DFT results

According to PET-MAD-S 1.6+D3(BJ) (machine-learned potential), Cd₅ZnSe₃Te₃ (P3m1) has a lowest optical phonon at the zone centre (negative if imaginary) of 18.16 cm⁻¹, a mean lattice thermal conductivity at 300 K of 3.031 W/(m K), a lattice thermal conductivity across the c axis at 300 K of 3.079 W/(m K), a lattice thermal conductivity along the c axis at 300 K of 2.933 W/(m K) and a mean lattice thermal conductivity at 300 K with a single isotope of each element of 3.075 W/(m K). At the r²SCAN level, thorium tin carbide (Th₂SnC₂) (C2/c) shows a volume of 22.1 Å³ per atom. According to r²SCAN, Mg5Cu4Ag (P4/mmm) has a resistivity times mean free path along worst axis of 10.4 ×10⁻¹⁶ Ω m². At the r²SCAN level, the Ca-Ag-In compound CaAgIn₂ (Cmcm) shows a states at the Fermi level of 0.26 per eV per atom. At the r²SCAN level, a neutral Pd vacancy in CaSc5Pd6 (Cmmm) (Pd-rich) shows a defect formation energy of 1.90 eV. At the r²SCAN+rVV10 level, neutral hydrogen at an interstitial site (Hᵢ) in Ti-Ta-Al compound Ti₂TaAl₉ (Fmmm) (36-atom supercell) shows a density of states within about 0.4 eV of the Fermi level of 0.296 states/eV per atom. According to r²SCAN+U, Mn₂Ge₂O₇ (C2/m) (remark: elastically unstable) has an elastic constant (C44) of 12.8 GPa, an elastic constant (C55) of 79.4 GPa, an elastic constant (C66) of -6.6 GPa, an elastic constant (C15) of -7.7 GPa, an elastic constant (C25) of 29.2 GPa and an elastic constant (C35) of -8.8 GPa. According to PBEsol, ordered Mg₁.₅Zn₀.₅Au (Cmmm) (uniaxial [010] strain of -1%) has an energy relative to the unstrained cell of 0.588 meV/atom and a uniaxial stress, positive in tension of -0.910 GPa. At the r²SCAN level, lanthanum palladium arsenide (LaPd₄As₂) (P4₂/mnm) shows a colour CIELAB (L*) of 76, a colour CIELAB (a*) of 2, a colour CIELAB (b*) of 4 and a colour CIELAB (C*) of 4. According to MN15-L, the Rh-Pd-Ga compound Rh₃PdGa₂ (P-3m1) has a density of states within about 0.2 eV of the Fermi level of 0.632 states/eV per atom. At the r²SCAN+rVV10 level, ordered ScI₁.₅Br₀.₅ (C2/m) shows an electron mass within layers of 1.4 m_e, an electron density of states mass of 3.9 m_e, an effective density of conduction states at 300 K of 1.9e+20 per cm³, a distance to the next conduction band of its spin of 0.06 eV, a distance to the conduction bottom of the other spin of 0.08 eV and a hole mass of 2.2 m_e. According to Boltzmann equation in r²SCAN+rVV10, ZrGeTe₄ (Cmc2₁) has a share of the lattice thermal conductivity that is tunnelling between modes at 300 K by the Boltzmann equation in r2SCAN of 1.00 %, a ratio of the lattice thermal conductivity in r2SCAN with dispersion forces at 300 K in the best direction to that in the worst of 7.23, a lattice thermal conductivity in its worst direction at 300 K by the Boltzmann equation in r2SCAN of 1.03 W/(m K), a mean width of the phonons, as a share of their frequency, in r2SCAN with dispersion forces at 300 K of 1.3 % and a mean lattice thermal conductivity at 300 K by the Boltzmann equation in r2SCAN of 3.71 W/(m K). According to HSE06, antisite germanium on the lanthanum sublattice (Ge_La) in La₃CuGeS₇ (P6₃) (remark: further charges may be stable) has a transition level above valence band (+1/-1) of 0.53 eV and a transition level below conduction band (+1/-1) of 2.18 eV. According to r²SCAN+U+rVV10, potassium copper technetium chloride (KCu₂TcCl₈) (P-1) has a net moment of 0.00 μB per atom. According to r²SCAN, NbCuGe (I4/mmm) (remark: metallic, and in good metals electrons carry most of the heat) has an electronic thermal conductivity by Wiedemann Franz at 300 K of 30 W/(m K), a bulk over shear modulus of 2.07, a longitudinal sound speed of 5.83 km/s, a transverse sound speed of 3.16 km/s, a mean sound speed of 3.53 km/s, a Debye temperature of 428 K and a minimum lattice thermal conductivity of 1.1 W/(m K). According to r²SCAN, Ag2MgGeS4 (Pc) has a calculated band gap of 1.88 eV. At the HSE06 level, melt-quenched amorphous silicon titanium oxynitride (Ti/(Si+Ti) = 0.08, N/(N+O) = 0.26) (remark: a learned potential made the glass) shows a calculated gap with tail states of 2.715 eV. According to r²SCAN, manganese zinc carbide (Mn₃ZnC) (Pm-3m) has a rms displacement along one axis at 298 K (Mn) of 0.078 Å, a rms displacement along one axis at 298 K (Zn) of 0.083 Å and a rms displacement along one axis at 298 K (C) of 0.064 Å. At the r²SCAN level, the Mg-Pd-Cu compound MgPd₆Cu₅ (Cmmm) shows a calculated band gap of 0.00 eV. At the r²SCAN level, Sc4Ru2ZnGa (R-3m) shows an electrons per atom (filled shells, Ga 4s) of 1.2, a band centre from the Fermi level (filled shells, Ga 4s) of -6.82 eV, an electrons per atom (filled shells, Ga 4p) of 2.7 and a band centre from the Fermi level (filled shells, Ga 4p) of -2.40 eV. At the HSE06 level, Li2Al2SiO6 (C222) shows a calculated band gap of 6.41 eV. At the r²SCAN level, the Mo-Rh-Zn compound Mo₂Rh₃Zn (P4/mmm) shows a resistivity times mean free path along worst axis of 9.70 ×10⁻¹⁶ Ω m². According to r²SCAN+U, manganese neptunium bromide (MnNpBr₅) (C2/c) has an electrons per atom (filled shells, Mn 3d) of 5.2, a band centre from the valence band top (filled shells, Mn 3d) of -3.99 eV, an electrons per atom (filled shells, Np 6d) of 1.7, an electrons per atom (filled shells, Np 5f) of 4.2, a band centre from the valence band top (filled shells, Np 5f) of -0.54 eV and an electrons per atom (filled shells, Br 4p) of 5.4. At the r²SCAN+U level, calcium cobalt scandium oxide (Ca₆Co₃ScO₁₂) (C2) shows an elastic constant (C11) of 263 GPa, an elastic constant (C12) of 83.6 GPa, an elastic constant (C13) of 106 GPa, an elastic constant (C22) of 236 GPa, an elastic constant (C23) of 83.4 GPa and an elastic constant (C33) of 246 GPa. According to DD-r²SCANH with spin-orbit coupling, SrAg₂SiS₄ (I222) has an excess of the least direct gap over the band gap by DD-r2SCANH of 0.38 eV. At the r²SCAN+rVV10 level, barium zinc zirconium selenide (Ba₂ZnZrSe₅) (Cmc2₁) shows a distance to the next valence band of 0.00 eV. According to r²SCAN, the Ta-Mo-Rh compound TaMoRh₆ (P4/mmm) has a colour CIELAB (L*) of 86, a colour CIELAB (a*) of -2, a colour CIELAB (b*) of 1 and a colour CIELAB (C*) of 3. At the r²SCAN level, potassium zirconium tungsten oxide (K₂ZrW₃O₁₂) (R-3m) shows a cohesive energy with spin-orbit coupling of 6.12 eV/atom. At the r²SCAN+U+rVV10 level, cesium manganese bromide (Cs₃MnBr₇) (P4/mbm) shows an energy of formation of -1.46 eV per atom. At the r²SCAN + SOC level, hole transport in hafnium sulfate (Pnma) (remark: The holes are so heavy that they may hop rather than move in bands, which the calculation assumes) shows a Seebeck coefficient at 300 K (doping 1e+18 per cm³) of 761 μV/K, a Seebeck coefficient at 300 K (doping 1e+19 per cm³) of 562 μV/K, a Seebeck coefficient at 300 K (doping 1e+20 per cm³) of 366 μV/K and a Seebeck coefficient at 300 K (doping 1e+21 per cm³) of 178 μV/K. At the r²SCAN level, HfNi5 (P6/mmm) shows a states at the Fermi level per eV per atom of its element (Hf 5d) of 0.48 and a states at the Fermi level per eV per atom of its element (Ni 3d) of 0.73. At the r²SCAN level, Nb6O (C2/m) shows a density of states within about 0.4 eV of the Fermi level of 0.655 states/eV per atom.